1. Hg0.5625Cd0.4375Se0.625Te0.375/Hg0.5625Cd0.4375Se0.3125Te0.6875 heterojunction (substrate: CdTe(110)): HSE06 + SOC (remark: a layer has next to no gap) conduction band lineup (Hg0.5625Cd0.4375Se0.3125Te0.6875 measured from Hg0.5625Cd0.4375Se0.625Te0.375) 0.225 eV, valence band lineup (Hg0.5625Cd0.4375Se0.625Te0.375 measured from Hg0.5625Cd0.4375Se0.3125Te0.6875) -0.142 eV, calculated band gap of Hg0.5625Cd0.4375Se0.625Te0.375 0.027 eV, calculated band gap of Hg0.5625Cd0.4375Se0.3125Te0.6875 0.110 eV
2. AlxGa1−xAs (x = 0.625)/Ge heterojunction (substrate: Ge(110)): HSE06 + SOC (remark: this method failed a lab check: barrier for electrons) conduction band lineup (Ge measured from Al0.625Ga0.375As) -0.239 eV
3. Hg0.4375Mg0.5625S/Cd0.1875Mg0.8125Se on InP(001): HSE06 + SOC conduction band lineup (Cd0.1875Mg0.8125Se measured from Hg0.4375Mg0.5625S) 0.869 eV, valence band lineup (Hg0.4375Mg0.5625S measured from Cd0.1875Mg0.8125Se) 0.004 eV, calculated band gap of Hg0.4375Mg0.5625S 2.139 eV, calculated band gap of Cd0.1875Mg0.8125Se 3.011 eV
4. Si0.0625Ge0.9375/Si0.375Ge0.5625Sn0.0625 on Ge(110): HSE06 + SOC conduction band lineup (Si0.375Ge0.5625Sn0.0625 measured from Si0.0625Ge0.9375) -0.015 eV, valence band lineup (Si0.0625Ge0.9375 measured from Si0.375Ge0.5625Sn0.0625) 0.134 eV, calculated band gap of Si0.0625Ge0.9375 0.740 eV, calculated band gap of Si0.375Ge0.5625Sn0.0625 0.859 eV
5. In0.0625Al0.9375P/Al0.75Ga0.25P on GaP(001): HSE06 + SOC conduction band lineup (Al0.75Ga0.25P measured from In0.0625Al0.9375P) 0.139 eV, valence band lineup (In0.0625Al0.9375P measured from Al0.75Ga0.25P) -0.082 eV, calculated band gap of In0.0625Al0.9375P 2.150 eV, calculated band gap of Al0.75Ga0.25P 2.206 eV
6. ZnTe/MgSe1−xTex (x = 0.25) heterojunction (substrate: GaSb(001)): HSE06 + SOC conduction band lineup (MgSe0.75Te0.25 measured from ZnTe) -0.232 eV, valence band lineup (ZnTe measured from MgSe0.75Te0.25) 1.185 eV, calculated band gap of ZnTe 1.959 eV, calculated band gap of MgSe0.75Te0.25 2.912 eV
7. Si1−xGex (x = 0.78125)/Ge heterojunction (substrate: Ge(001)): HSE06 + SOC conduction band lineup (Ge measured from Si0.21875Ge0.78125) 0.039 eV, valence band lineup (Si0.21875Ge0.78125 measured from Ge) -0.136 eV, calculated band gap of Si0.21875Ge0.78125 0.813 eV, calculated band gap of Ge 0.716 eV
8. GaSb/AlxGa1−xSb (x = 0.125) heterojunction (substrate: InAs(001)): HSE06 + SOC conduction band lineup (Al0.125Ga0.875Sb measured from GaSb) 0.0667 eV, valence band lineup (GaSb measured from Al0.125Ga0.875Sb) 0.0562 eV, calculated band gap of GaSb 0.610 eV, calculated band gap of Al0.125Ga0.875Sb 0.733 eV
9. GaSb/In0.0625Al0.9375As0.3125Sb0.6875 heterojunction (substrate: GaSb(001)): HSE06 + SOC conduction band lineup (In0.0625Al0.9375As0.3125Sb0.6875 measured from GaSb) 0.300 eV, valence band lineup (GaSb measured from In0.0625Al0.9375As0.3125Sb0.6875) 0.521 eV, calculated band gap of GaSb 0.589 eV, calculated band gap of In0.0625Al0.9375As0.3125Sb0.6875 1.411 eV
10. Hg0.6875Mg0.3125Se/ZnTe on CdSe(001): HSE06 + SOC conduction band lineup (ZnTe measured from Hg0.6875Mg0.3125Se) 1.736 eV, valence band lineup (Hg0.6875Mg0.3125Se measured from ZnTe) -0.488 eV, calculated band gap of Hg0.6875Mg0.3125Se 0.703 eV, calculated band gap of ZnTe 1.951 eV
11. InP/In0.3125Ga0.6875As0.9375P0.0625 heterojunction (substrate: InP(001)): HSE06 + SOC conduction band lineup (In0.3125Ga0.6875As0.9375P0.0625 measured from InP) -0.252 eV, valence band lineup (InP measured from In0.3125Ga0.6875As0.9375P0.0625) -0.505 eV, calculated band gap of InP 1.384 eV, calculated band gap of In0.3125Ga0.6875As0.9375P0.0625 0.628 eV
12. GaAs1−xSbx (x = 0.5)/In0.375Al0.1875Ga0.4375Sb heterojunction (substrate: InAs(001)): HSE06 + SOC conduction band lineup (In0.375Al0.1875Ga0.4375Sb measured from GaAs0.5Sb0.5) 0.506 eV, valence band lineup (GaAs0.5Sb0.5 measured from In0.375Al0.1875Ga0.4375Sb) -0.178 eV, calculated band gap of GaAs0.5Sb0.5 0.299 eV, calculated band gap of In0.375Al0.1875Ga0.4375Sb 0.627 eV
13. Al0.375Ga0.625As0.875Sb0.125/Ge on Ge(110): HSE06 + SOC (remark: this method failed a lab check: barrier for electrons) conduction band lineup (Ge measured from Al0.375Ga0.625As0.875Sb0.125) -0.280 eV
14. PbSnO3/Ba0.5Pb0.5HfO3 on Ba0.5Pb0.5HfO3(001): a dielectric-dependent hybrid + SOC (remark: this method failed a lab check: barrier for electrons) conduction band lineup (Ba0.5Pb0.5HfO3 measured from PbSnO3) 1.51 eV
15. Si0.25Ge0.75/Si0.75Ge0.25 on Si0.25Ge0.75(110): HSE06 + SOC conduction band lineup (Si0.75Ge0.25 measured from Si0.25Ge0.75) -0.326 eV, valence band lineup (Si0.25Ge0.75 measured from Si0.75Ge0.25) 0.301 eV, calculated band gap of Si0.25Ge0.75 0.943 eV, calculated band gap of Si0.75Ge0.25 0.917 eV
16. Si1−xGex (x = 0.15625)/Si1−xSnx (x = 0.03125) heterojunction (substrate: Si(110)): HSE06 + SOC conduction band lineup (Si0.96875Sn0.03125 measured from Si0.84375Ge0.15625) -0.0683 eV, valence band lineup (Si0.84375Ge0.15625 measured from Si0.96875Sn0.03125) 0.0227 eV, calculated band gap of Si0.84375Ge0.15625 0.993 eV, calculated band gap of Si0.96875Sn0.03125 0.948 eV
17. InAs/In0.3125Ga0.6875Sb on InAs(001): HSE06 + SOC conduction band lineup (In0.3125Ga0.6875Sb measured from InAs) 0.809 eV, valence band lineup (InAs measured from In0.3125Ga0.6875Sb) -0.747 eV, calculated band gap of InAs 0.300 eV, calculated band gap of In0.3125Ga0.6875Sb 0.362 eV
18. InxGa1−xAs (x = 0.4375)/In0.625Al0.3125Ga0.0625As0.6875P0.3125 heterojunction (substrate: In0.375Al0.625As(001)): HSE06 + SOC conduction band lineup (In0.625Al0.3125Ga0.0625As0.6875P0.3125 measured from In0.4375Ga0.5625As) 0.383 eV, valence band lineup (In0.4375Ga0.5625As measured from In0.625Al0.3125Ga0.0625As0.6875P0.3125) 0.277 eV, calculated band gap of In0.4375Ga0.5625As 0.719 eV, calculated band gap of In0.625Al0.3125Ga0.0625As0.6875P0.3125 1.38 eV
19. InxGa1−xAs (x = 0.0625)/InxGa1−xP (x = 0.5) heterojunction (substrate: AlP0.75Sb0.25(001)): HSE06 + SOC conduction band lineup (In0.5Ga0.5P measured from In0.0625Ga0.9375As) 0.246 eV, valence band lineup (In0.0625Ga0.9375As measured from In0.5Ga0.5P) 0.500 eV, calculated band gap of In0.0625Ga0.9375As 1.20 eV, calculated band gap of In0.5Ga0.5P 1.95 eV
20. In0.5Al0.375Ga0.125As/In0.375Al0.5625Ga0.0625As0.9375P0.0625 heterojunction (substrate: InP(001)): HSE06 + SOC conduction band lineup (In0.375Al0.5625Ga0.0625As0.9375P0.0625 measured from In0.5Al0.375Ga0.125As) 0.267 eV, valence band lineup (In0.5Al0.375Ga0.125As measured from In0.375Al0.5625Ga0.0625As0.9375P0.0625) 0.055 eV, calculated band gap of In0.5Al0.375Ga0.125As 1.194 eV, calculated band gap of In0.375Al0.5625Ga0.0625As0.9375P0.0625 1.516 eV
21. Si1−xGex (x = 0.1875)/Si1−xSnx (x = 0.03125) heterojunction (substrate: Si0.96875Sn0.03125(001)): HSE06 + SOC conduction band lineup (Si0.96875Sn0.03125 measured from Si0.8125Ge0.1875) -0.075 eV, valence band lineup (Si0.8125Ge0.1875 measured from Si0.96875Sn0.03125) 0.058 eV, calculated band gap of Si0.8125Ge0.1875 1.043 eV, calculated band gap of Si0.96875Sn0.03125 1.027 eV
22. AlxGa1−xN (x = 0.875)/AlxGa1−xN (x = 0.125) heterojunction (substrate: AlN(0001)): HSE06 + SOC conduction band lineup (Al0.125Ga0.875N measured from Al0.875Ga0.125N) -1.019 eV, calculated band gap of Al0.875Ga0.125N 5.327 eV, calculated band gap of Al0.125Ga0.875N 3.584 eV
23. HgxZn1−xS (x = 0.5)/CdxMg1−xS (x = 0.125) heterojunction (substrate: GaAs(001)): HSE06 + SOC conduction band lineup (Cd0.125Mg0.875S measured from Hg0.5Zn0.5S) 1.413 eV, valence band lineup (Hg0.5Zn0.5S measured from Cd0.125Mg0.875S) 1.060 eV, calculated band gap of Hg0.5Zn0.5S 1.577 eV, calculated band gap of Cd0.125Mg0.875S 4.050 eV
24. ZnSe/CdxMg1−xS (x = 0.125) heterojunction (substrate: GaAs(001)): HSE06 + SOC conduction band lineup (Cd0.125Mg0.875S measured from ZnSe) 0.323 eV, valence band lineup (ZnSe measured from Cd0.125Mg0.875S) 1.409 eV, calculated band gap of ZnSe 2.318 eV, calculated band gap of Cd0.125Mg0.875S 4.050 eV
25. SrxCa1−xHfO3 (x = 0.5)/PbHfO3 heterojunction (substrate: Sr0.5Ca0.5HfO3(001)): a dielectric-dependent hybrid + SOC (remark: this method failed a lab check: barrier for electrons) conduction band lineup (PbHfO3 measured from Sr0.5Ca0.5HfO3) -1.800 eV
26. Si/Si0.625Ge0.375 on Si0.625Ge0.375(001): HSE06 + SOC conduction band lineup (Si0.625Ge0.375 measured from Si) 0.317 eV, valence band lineup (Si measured from Si0.625Ge0.375) -0.202 eV, calculated band gap of Si 0.875 eV, calculated band gap of Si0.625Ge0.375 0.990 eV
27. ZnxMg1−xS (x = 0.375)/ZnSe1−xTex (x = 0.3125) heterojunction (substrate: GaAs(001)): HSE06 + SOC conduction band lineup (ZnSe0.6875Te0.3125 measured from Zn0.375Mg0.625S) -0.262 eV, valence band lineup (Zn0.375Mg0.625S measured from ZnSe0.6875Te0.3125) -1.755 eV, calculated band gap of Zn0.375Mg0.625S 3.852 eV, calculated band gap of ZnSe0.6875Te0.3125 1.835 eV
28. GaSb/Al0.875Ga0.125As0.1875Sb0.8125 heterojunction (substrate: GaSb(001)): HSE06 + SOC conduction band lineup (Al0.875Ga0.125As0.1875Sb0.8125 measured from GaSb) 0.346 eV, valence band lineup (GaSb measured from Al0.875Ga0.125As0.1875Sb0.8125) 0.475 eV, calculated band gap of GaSb 0.589 eV, calculated band gap of Al0.875Ga0.125As0.1875Sb0.8125 1.41 eV
29. GaSb/AlAs1−xSbx (x = 0.9375) heterojunction (substrate: GaSb(001)): HSE06 + SOC conduction band lineup (AlAs0.0625Sb0.9375 measured from GaSb) 0.419 eV, valence band lineup (GaSb measured from AlAs0.0625Sb0.9375) 0.493 eV, calculated band gap of GaSb 0.589 eV, calculated band gap of AlAs0.0625Sb0.9375 1.502 eV
30. ZnS1−xSex (x = 0.4375)/ZnS heterojunction (substrate: Zn0.875Cd0.125S(001)): HSE06 + SOC conduction band lineup (ZnS measured from ZnS0.5625Se0.4375) 0.090 eV, valence band lineup (ZnS0.5625Se0.4375 measured from ZnS) 0.388 eV, calculated band gap of ZnS0.5625Se0.4375 2.817 eV, calculated band gap of ZnS 3.295 eV
31. In0.625Al0.1875Ga0.1875As/In0.8125Al0.1875P on InP(001): HSE06 + SOC conduction band lineup (In0.8125Al0.1875P measured from In0.625Al0.1875Ga0.1875As) 0.413 eV, valence band lineup (In0.625Al0.1875Ga0.1875As measured from In0.8125Al0.1875P) 0.406 eV, calculated band gap of In0.625Al0.1875Ga0.1875As 0.856 eV, calculated band gap of In0.8125Al0.1875P 1.68 eV
32. BaxSr1−xHfO3 (x = 0.5)/PbSnO3 heterojunction (substrate: PbSnO3(001)): a dielectric-dependent hybrid + SOC (remark: this method failed a lab check: barrier for electrons) conduction band lineup (PbSnO3 measured from Ba0.5Sr0.5HfO3) -2.041 eV